Compound & Space group & Functional & Result \\
\hline
wurtzite MgO & P63mc & rigid-ion Morse (force field) & volume of the unit cell (4 atoms) 48.24 Å³; volume per atom 12.06 Å³ \\
Zn4Ta2O9 & P-3c1 & LDA & volume of the unit cell 318.1 Å³; number of atoms in the cell 30; volume per atom 10.60 Å³ \\
Na₂HgTe₂ & Ibam & optB86b-vdW & volume of the unit cell 617.0 Å³; number of formula units Z 4 \\
CsNiO₂ & P1̄ & r²SCAN+U & volume of the unit cell (Z = 6) 435.6 Å³; volume per atom 18.15 Å³ \\
SnGeSi₁₂ & R3m & PET-MAD-S 1.6 (machine-learned potential) & volume of the unit cell (hexagonal axes, 42 atoms) 892.6 Å³ \\
K₂ZrRe₂N₆ & C2/m & r²SCAN & volume of the unit cell 384.6 Å³; number of formula units Z 2; volume per atom 17.48 Å³ \\
Fe10CoPt & P-1 & PBEsol & volume of the unit cell 138.7 Å³; number of formula units Z 1 \\
Zr₂Ir₃CuSi₄ & P4̄m2 & OFR2 & volume of the unit cell (Z = 1) 154.2 Å³; volume per atom 15.42 Å³ \\